crystal, symmetry, case, functional, remark, result, observed
ScNb6Sn5, "R-3m, No. 166", -, DFT-r2SCAN, -, ε2 at 0.5 eV excluding the intraband (Drude) term 73; ε2 at 0.75 eV excluding the intraband (Drude) term 51; ε2 at 1 eV excluding the intraband (Drude) term 41; ε2 at 1.25 eV excluding the intraband (Drude) term 31; ε2 at 1.5 eV excluding the intraband (Drude) term 27; ε2 at 2 eV excluding the intraband (Drude) term 19, -
Lu5Ge3, "P6_3/mcm, No. 193", -, RPBE, -, lattice parameter along the a axis 8.370 Å; lattice constant c 6.294 Å, "a = 8.24, c = 6.17 Å (hexagonal)"
CoSbS3, "Pnma, No. 62", -, DFT-r2SCAN, -, ΔHf -0.37 eV per atom, -
ordered BaSe0.75Te0.25, "Pmmm, No. 47", -, MACE-MPA-0 (machine-learned potential), -, mean atomic volume 38.9 Å^3/atom, -
monoclinic Ag2Te, -, -, r2SCAN with spin–orbit coupling, "The undoped crystal's own electrons and holes change the coefficient by 10 μV/K or more up to 10²⁰ per cm³ at 300 K, up to 10²⁰ at 600 K and up to 10²⁰ at 900 K, and the second set's often at heavier doping and lower temperature too. Those values hang on the overlap, and on giving electrons and holes the same relaxation time. r2SCAN can close a real gap. HSE06 gives these bands a gap of 0.03 eV", thermopower of the undoped material at room temperature assuming DOS-proportional scattering -68 μV K⁻¹; thermopower of the undoped material at 600 K assuming DOS-proportional scattering -56 μV K⁻¹; thermopower of the undoped material at 900 K assuming DOS-proportional scattering -50 μV K⁻¹, -
L10 NiFe, -, "tungsten dopant on an iron site, sublattice concentration 1/16", DFT-PBEsol, -, electronic density of states near the Fermi level (within about 0.4 eV) 0.801 states/eV per atom; spin polarization P close to the Fermi level -25.07 %; total magnetization of the cell 45.46 μB; highest spin moment of any atom 2.617 μB, -
Sr3In, "P4/mmm, No. 123", -, DFT-r2SCAN, -, In local moment -0.04 μB, -
ZrZn2In, "P4/mmm, No. 123", -, DFT-r2SCAN, -, mean Bader atomic volume of zirconium 15.8 Å³; mean Bader atomic volume of zinc 17.5 Å³; mean Bader atomic volume of indium 21.7 Å³, -
La2Pt2Ge, "Immm, No. 71", -, DFT-r2SCAN, -, compression modulus 105 GPa, -
MnGaSe3, Pnma, at 300 K, DFT-r2SCAN, -, median mean free path of heat-carrying phonons 19 nm; median heat-carrier speed 1.7 km/s; median phonon lifetime (heat-carrying modes) 11 ps, -
MgCd2ZnO4, "Imma, No. 74", -, DFT-r2SCAN, -, shortest Mg–O distance 2.15 Å; shortest Zn–O distance 2.16 Å; shortest Cd–O distance 2.32 Å, -
6H-SiC(000-1) contacted by Pd2B, -, -, DFT-r2SCAN, -, interfacial energy γ 1.23 J/m², -
Na14Mg2Te9, "P-3, No. 147", "lithium dopant on a magnesium site, optimal growth conditions for forming the defect", r2SCAN+rVV10 with HSE06 band edges, further charges may be stable, formation energy at the VBM for charge state +1 0.89 eV; formation energy at the VBM for charge state 0 0.83 eV; formation energy at the VBM for charge state -1 1.92 eV, -
Ti2TaIr, "P4/mmm, No. 123", "(110)-oriented surface, 8.7 Å slab", DFT-PBEsol, -, electronic density of states near the Fermi level (within about 0.2 eV) 0.958 states/eV per atom, -
Be2SnGeAs4, "I-4, No. 82", oxygen dopant on an arsenic site, r2SCAN with HSE06 band edges, -, "ZPL (e⁻ capture at q = 0) 0.98 eV; relaxation energy for electron capture in charge state 0 0.56 eV; mean phonon energy of the q → q − 1 electron-capture transition with q = 0 23 meV; Huang–Rhys factor S (lower bound, electron capture, q = 0) 23.8; classical barrier for nonradiative electron capture in the 0 charge state 0.08 eV; peak photon energy emitted if electron capture by the 0 charge state is radiative 0.42 eV", -
PdGeTe4, "P2/m, No. 10", -, r2SCAN+rVV10, -, average Pd Bader charge -0.16 e; average Ge Bader charge 0.35 e; average Te Bader charge -0.05 e, -
Ti7Si3, "P-1, No. 2", -, DFT-r2SCAN, -, mean atomic volume 15.7 Å^3/atom, -
Mo3Ru2N, "P4_132, No. 213", -, DFT-r2SCAN, -, average Mo Bader charge 0.85 e; average Ru Bader charge -0.51 e; average N Bader charge -1.53 e, -
InCrO4F, "C2/m, No. 12", "(001)-oriented surface, terminated by F over InO2, from the bulk band edges", DFT-HSE06, -, conduction band minimum below the vacuum level 6.59 eV, -
sodium oxide (111) [Fm-3m] on top of lutetium pyrosilicate (110) [C2/m], -, -, r2SCAN+rVV10, -, ideal work of separation 1.08 J/m²; shortest nearest-neighbour distance across the interface 2.16 Å; interfacial dipole -3.31 eV, -
La2MnPd3As4, "P-4m2, No. 115", -, DFT-r2SCAN, -, shortest Pd–As distance 2.52 Å; shortest Mn–As distance 2.60 Å; shortest La–As distance 3.30 Å, -
CrFe2Rh, "I4/mmm, No. 139", "(001)-oriented surface, terminated by CrRh over 2 Fe", DFT-r2SCAN, -, work function 4.24 eV, -
Sc2ZrNiCu2Ga3, Amm2, -, HISS, -, electronic density of states near the Fermi level (within about 0.4 eV) 0.334 states/eV per atom, -
CaAl2Te4, P4/nbm, Ca vacancy, r2SCAN+rVV10 with HSE06 band edges, -, transition level ε(0/+1) measured from the VBM 0.09 eV; transition level ε(0/+1) measured down from the CBM 1.88 eV; transition level ε(-2/0) measured from the VBM 0.40 eV; transition level ε(-2/0) measured down from the CBM 1.58 eV, -
double perovskite Ba2ZnMoO6, -, -, DFT-r2SCAN, -, per-axis rms displacement of Ba atoms from equilibrium at 0 K 0.035 Å; per-axis rms displacement of Zn atoms from equilibrium at 0 K 0.043 Å; per-axis rms displacement of Mo atoms from equilibrium at 0 K 0.031 Å; per-axis rms displacement of O atoms from equilibrium at 0 K 0.059 Å, -
ordered Mg0.5Zn0.5Se, "Cm, No. 8", "neutral selenium vacancy (site 5 of 8), supercell of 32 atoms", revM11, -, calculated largest energy gap near the Fermi level 6.913 eV; calculated energy gap between occupied and unoccupied states 6.913 eV, -
Zr2Ti2N3, "C2/m, No. 12", -, DFT-r2SCAN, -, compression modulus 220 GPa, -
antiperovskite Y3TlC, Pm-3m, -, DFT-r2SCAN, -, solar absorptance αs (opaque) 54 %; fraction of daylight transmitted by a 10-nm-thick film 29 %; ⟨ε2^inter⟩ (800–2500 nm) 16, -
Ti3Mo3B4, "Amm2, No. 38", (001)-oriented surface, DFT-r2SCAN, -, surface energy σ 3.37 J/m², -
Fe2Ni5Pt5, "C2/m, No. 12", -, DFT-r2SCAN, -, mean Bader atomic volume of iron 9.8 Å³; mean Bader atomic volume of nickel 10.5 Å³; mean Bader atomic volume of platinum 16.8 Å³, -
Ag3CoCl2F6, "P-1, No. 2", -, r2SCAN+U, -, mean atomic volume 15.8 Å^3/atom, -
Sr2Au4InGa3, "P-4m2, No. 115", "neutral gold vacancy (site 1 of 3), vs. pure elements, 30 atoms/cell", MACE-MPA-0 (machine-learned potential), -, E_form 1.00 eV, -